Calculated properties

r²SCAN gives HfRh5In4 (space group No. 123) an E_hull of 33 meV per atom, an E_coh of 4.95 eV per atom, a density of states at the Fermi energy of 0.50 per eV per atom, a bare Sommerfeld coefficient of 11.7 mJ/(mol K²), a mass density of 11.51 g/cm^3 and a ΔEf with SOC of -0.637 eV per atom.

PBEsol+DMFT gives PdSnBiSb (space group No. 6) (lattice fixed to that of NiSnBiSb) a coefficient of the T-linear term in the electronic heat capacity of 4.580 mJ/(mol K²).

PET-OMAD-S (machine-learned potential) gives niobium monosulfide (NbS) (space group No. 187) a minimum optical phonon frequency ω_min at the Γ point (imaginary modes negative) of 336.0 cm^-1, a mean coefficient of linear thermal expansion at T = 300 K of 8.615 ×10⁻⁶ K⁻¹, a linear thermal expansion coefficient perpendicular to the c axis at 300 K of 4.164 ×10⁻⁶ K⁻¹, an αc at 300 K of 17.52 ×10⁻⁶ K⁻¹, a Grüneisen parameter at 300 K of 1.808 and a Cp(300 K) of 44.88 J/(mol K).

r²SCAN predicts that YPd2Ga (space group No. 62) has an E_hull of 0.0 meV per atom, an E_coh of 4.71 eV per atom, a density of states at the Fermi energy of 0.57 per eV per atom, a bare Sommerfeld coefficient of 5.36 mJ/(mol K²) and a mass density of 8.47 g/cm^3.

r²SCAN+rVV10 predicts that rhombohedral cesium germanium bromide (CsGeBr3) (space group No. 160) has an entropy of lattice vibrations at 50 K of 72.0 J/(mol K), an entropy of lattice vibrations at 100 K of 138.5 J/(mol K), an entropy of lattice vibrations at 200 K of 218.0 J/(mol K), an entropy of lattice vibrations at 298 K of 266.5 J/(mol K), an entropy of lattice vibrations at 600 K of 353.0 J/(mol K) and an entropy of lattice vibrations at 1000 K of 416.5 J/(mol K).

PBEsol+DMFT predicts that TiWGe2Si2 (space group F222) has a coefficient of the T-linear term in the electronic heat capacity of 4.632 mJ/(mol K²).

r²SCAN predicts that SrMgAg2 (space group No. 194) has an E_hull of 17 meV per atom, an E_coh of 2.54 eV per atom, a density of states at the Fermi energy of 0.45 per eV per atom, a bare Sommerfeld coefficient of 4.28 mJ/(mol K²) and a mass density of 5.21 g/cm^3.

r²SCAN gives PaPtCuSi2 (space group I-4m2) an E_hull of 0.0 meV per atom, an E_coh of 5.82 eV per atom, a density of states at the Fermi energy of 0.56 per eV per atom, a bare Sommerfeld coefficient of 6.60 mJ/(mol K²), a mass density of 11.09 g/cm^3 and a ΔEf with SOC of -0.769 eV per atom.

r²SCAN+rVV10 predicts that Co3PdSe8 (space group No. 12) has an E_hull of 42 meV per atom, an E_coh of 3.73 eV per atom, a density of states at the Fermi energy of 0.52 per eV per atom, a bare Sommerfeld coefficient of 14.6 mJ/(mol K²) and a mass density of 6.94 g/cm^3.

r²SCAN predicts that Ti5C4O (space group No. 12) has an E_hull of 7 meV per atom, an E_coh of 7.07 eV per atom, a density of states at the Fermi energy of 0.30 per eV per atom, a bare Sommerfeld coefficient of 7.1 mJ/(mol K²) and a mass density of 5.01 g/cm^3.

r²SCAN predicts that NbVIr6 (space group No. 187) has an E_hull of 24 meV per atom, an E_coh of 7.33 eV per atom, a density of states at the Fermi energy of 0.36 per eV per atom, a bare Sommerfeld coefficient of 6.80 mJ/(mol K²), a mass density of 18.79 g/cm^3 and a ΔEf with SOC of -0.591 eV per atom.

r²SCAN gives ScHf3Zr3N8 (space group No. 166) an E_hull of 41 meV per atom, an E_coh of 7.15 eV per atom, a density of states at the Fermi energy of 0.13 per eV per atom, a bare Sommerfeld coefficient of 4.5 mJ/(mol K²), a mass density of 8.73 g/cm^3 and a ΔEf with SOC of -1.913 eV per atom.

r²SCAN gives Sr2Mn3As2O2 (space group I4/mmm) an E_hull of 0.0 meV per atom, an E_coh of 4.41 eV per atom, a density of states at the Fermi energy of 0.27 per eV per atom, a bare Sommerfeld coefficient of 5.67 mJ/(mol K²) and a mass density of 5.45 g/cm^3.

r²SCAN+rVV10 gives ScTe3 (space group No. 11) an E_hull of 99 meV per atom, an E_coh of 3.73 eV per atom, a density of states at the Fermi energy of 0.29 per eV per atom, a bare Sommerfeld coefficient of 2.76 mJ/(mol K²), a mass density of 5.94 g/cm^3 and a ΔEf with SOC of -0.803 eV per atom.

In experiments on BaTiO3 (P4mm), the standard entropy is 107.9 J/(mol K) (298 K). r²SCAN gives BaTiO3 (space group C2/c) an entropy of lattice vibrations at 50 K of 11.5 J/(mol K), an entropy of lattice vibrations at 100 K of 35.5 J/(mol K), an entropy of lattice vibrations at 200 K of 80.0 J/(mol K), an entropy of lattice vibrations at 298 K of 116.5 J/(mol K), an entropy of lattice vibrations at 600 K of 192.5 J/(mol K) and an entropy of lattice vibrations at 1000 K of 253.5 J/(mol K).

r²SCAN+U predicts that Cu2F3 (space group No. 44) has an E_hull of 147 meV per atom, a density of states at the Fermi energy of 0.44 per eV per atom, a bare Sommerfeld coefficient of 5.20 mJ/(mol K²) and a mass density of 4.99 g/cm^3.

r²SCAN predicts that Hf3TiIn (space group No. 63) has an E_hull of 56 meV per atom, an E_coh of 5.33 eV per atom, a density of states at the Fermi energy of 0.86 per eV per atom, a bare Sommerfeld coefficient of 10.15 mJ/(mol K²), a mass density of 11.05 g/cm^3 and a ΔEf with SOC of -0.100 eV per atom.

PBEsol+DMFT predicts that VMn2Si (space group P4/mmm) has a coefficient of the T-linear term in the electronic heat capacity of 14.044 mJ/(mol K²).

r²SCAN+U+rVV10 predicts that Cs3CoBr5 (space group No. 140) has a constant-volume heat capacity (Cv, 50 K) of 149.4 J/(mol K), a constant-volume heat capacity (Cv, 100 K) of 192.6 J/(mol K), a constant-volume heat capacity (Cv, 200 K) of 214.2 J/(mol K), a constant-volume heat capacity (Cv, 298 K) of 219.6 J/(mol K), a constant-volume heat capacity (Cv, 600 K) of 223.2 J/(mol K) and a constant-volume heat capacity (Cv, 1000 K) of 224.1 J/(mol K).

PBEsol+DMFT gives TaMoSi2C4 (space group No. 156) (P3m1 site ordering, fraction of unlike pairs = 20%) a coefficient of the T-linear term in the electronic heat capacity of 7.816 mJ/(mol K²).

Measurements on YH3 (hexagonal close-packed) find a density of 3.946 g/cm³ (X-ray density). r²SCAN gives fcc yttrium trihydride (YH3) an E_hull of 85 meV per atom, an E_coh of 3.41 eV per atom, a density of states at the Fermi energy of 0.07 per eV per atom, a bare Sommerfeld coefficient of 0.64 mJ/(mol K²) and a mass density of 4.45 g/cm^3.

a learned potential, harmonic, at constant volume, without any electrons' part, on a structure that the potential relaxed and DFT didn't gives NiTaO3 (space group No. 2) a lattice specific heat Cv at 298 K (harmonic phonons, ML potential) of 96.5 J/(mol K).

PBEsol+DMFT predicts that BaRh2GeAs (space group Fmm2) has a coefficient of the T-linear term in the electronic heat capacity of 5.810 mJ/(mol K²).

r²SCAN gives Sc7HfZr4 (space group No. 10) an E_coh of 4.74 eV per atom, a density of states at the Fermi energy of 1.09 per eV per atom, a bare Sommerfeld coefficient of 30.7 mJ/(mol K²), a mass density of 5.06 g/cm^3 and a ΔEf with SOC of 0.032 eV per atom.